Computed values

## ZnHg2SSe2 in P3m1
MS-PBEl results
unit cell volume (Z = 1): 127.8 Å³
volume per atom: 21.30 Å³

## AlCu7 in P-6m2, no. 187
DFT-r2SCAN results
unit cell volume: 94.06 Å³
number of formula units Z: 1

## MgAs2O6 in Pbcn
DFT-HSE06 results
unit cell volume (Z = 4): 461.9 Å³
volume per atom: 12.83 Å³

## Cr2LiRbO4 in R-3m, no. 166
r²SCAN+U results
unit cell volume (hexagonal axes): 259.9 Å³
number of formula units Z: 3

## Zr2NdLaO7 in Imma, no. 74
DFT-PBEsol results
unit cell volume: 607.4 Å³
number of atoms in the cell: 44

## Cs6OTe2 in P-3m1, no. 164
DFT-r2SCAN results
unit cell volume (9 atoms): 389.3 Å³

## cadmium metavanadate (CdV2O6) in Pbcn, no. 60
DFT-r2SCAN results
unit cell volume: 398.2 Å³
number of formula units Z: 4
volume per atom: 11.06 Å³

## Fe8Co2SnGe in I4/mmm
DFT-HSE06 results
unit cell volume: 318.2 Å³
number of atoms in the cell: 24

## Ba2HfO4 in I4/mmm
rSCAN results
unit cell volume (Z = 2): 231.6 Å³

## Ga5InN6 in Cm, no. 8
SevenNet-0 (machine-learned potential) results
unit cell volume (Z = 2): 297.6 Å³

## Al3PSb2 in P3m1
PET-OMAD-S (machine-learned potential) results
unit cell volume (Z = 1): 155.9 Å³
volume per atom: 25.99 Å³

## TaNbO5 in P2/m
MACE-MPA-0 (machine-learned potential) results
unit cell volume: 180.2 Å³
number of atoms in the cell: 14